Compound; Symmetry; Theory; Formation energy [eV/atom]
KBaCu₂As₂; P3̄m1; r2SCAN; -0.63